InAl7Sb8 (F-43m) by HSE => theoretical band gap 1.6 eV
BiIn3Au4Sr2 (P-4m2, tetragonal) by HSE => theoretical band gap 0.0 eV
K3B6O10Br (R3m, rhombohedral), at the r2SCAN geometry by HSE => theoretical band gap 6.7 eV
C19H14IN (P-1, triclinic) by r²SCAN+rVV10 => theoretical band gap 2.4 eV
LiPu2Nb3N6 (C2/m) by HSE => theoretical band gap 0.0 eV
BaRh2Sn2 (I4/mmm) by PBEsol+DMFT => theoretical band gap 0.0 eV
InAlSb2 (P-4m2) by DD-r²SCANH with spin-orbit coupling => theoretical band gap 1.1 eV
orthorhombic BaSi2, +1% uniaxial strain parallel to [001] by HSE => theoretical band gap 1.4 eV [measured: unstrained BaSi2 (orthorhombic, BaSi2 type, Pnma): band gap = 1.3 eV (300 K, indirect; one of two listed values)]